Calculated properties

zinc-blende GaN [F-43m], -1.2% biaxial strain in the (110) plane by DFT (PBEsol) => theoretical energy band gap 1.78 eV; vs measured: unstrained GaN (zincblende, F-43m): band gap 3.3 eV (0 K)
Pb₂CdO₂I₂ [C2/m, No. 12] by HSE06 hybrid DFT => theoretical energy band gap 3.03 eV